r2SCAN gives Rh2FeCa2 [Immm, no. 71] a magnetic moment of 0.00 μB/formula unit.

r2SCAN gives MoSi2-type Au2Al [I4/mmm] a magnetic moment of 0.00 μB/formula unit.

r2SCAN gives MnGa2Se4 (manganese selenogallate) [I-42m, no. 121] a magnetic moment of 0.00 μB/formula unit.

WC gives PdCoMn2 [P4/mmm, no. 123] a magnetic moment of 9.04 μB/formula unit.

r2SCAN predicts that CeNa2P2 [P-3m1, no. 164] has a magnetic moment of 0.00 μB/formula unit.

r²SCAN+rVV10 gives LaSbO3 [P21/c, no. 14] a magnetic moment of 0.00 μB/formula unit.

HISS gives SmNiSi [I41md] (remark: another spin order may be lower) a magnetic moment of 5.15 μB/formula unit.

r2SCAN predicts that N5H20KTa6Cl20 [Cm, no. 8] has a magnetic moment of 0.00 μB/formula unit.

r²SCAN+rVV10 gives GaCaN [P4/nmm, no. 129] a magnetic moment of 0.00 μB/formula unit.

r2SCAN predicts that TiCrCu4Al2 [P4/mmm] has a magnetic moment of 0.00 μB/formula unit.

PBEsol gives NiCo5Mo2 [Amm2, no. 38] (remark: another spin order may be lower) a magnetic moment of 0.88 μB/formula unit.

r2SCAN gives ZnFe6Ta3GeSb [Imm2, no. 44] a magnetic moment of 0.00 μB/formula unit.

r2SCAN predicts that Pb2OF2 [Cmme] has a magnetic moment of 0.00 μB/formula unit.

r2SCAN predicts that In2ICl [Amm2] has a magnetic moment of 0.00 μB/formula unit.

PBE predicts that ZnBr6 [I41/a, no. 88] has a magnetic moment of 0.00 μB/formula unit.

LDA predicts that GaInTe2 [I4/mcm, no. 140] has a magnetic moment of 0.00 μB/formula unit.

r2SCAN gives ZrNbGe [Pnma] a magnetic moment of 0.00 μB/formula unit.

r²SCAN+rVV10 gives AgRaAs [P4/nmm, no. 129] a magnetic moment of 0.00 μB/formula unit.

r2SCAN gives Ca2MnNi3Ge4 [P-4m2] a magnetic moment of 0.00 μB/formula unit.

r²SCAN+rVV10 gives VK2S3 [P-1, no. 2] a magnetic moment of 0.00 μB/formula unit.

r²SCAN+rVV10 predicts that Bi2GeSe5 [Pnma, no. 62] has a magnetic moment of 0.00 μB/formula unit.

PBE predicts that alpha-titanium(III) chloride has a magnetic moment of 1.0 μB/formula unit.

PBE predicts that Sc8Rh [P-62m] has a magnetic moment of 0.00 μB/formula unit.

r2SCAN predicts that skutterudite Os4LaSb12 has a magnetic moment of 0.00 μB/formula unit.